At the PET-MAD-S 1.6 (machine-learned potential) level, AgCu<sub>4</sub>Sn in F-43m, no. 216 shows a unit cell volume of 341.0 Å³ and a number of formula units Z of 4.
At the r2SCAN level, ZnCd<sub>3</sub>S<sub>4</sub> in P-43m, no. 215 shows a unit cell volume (8 atoms) of 190.4 Å³.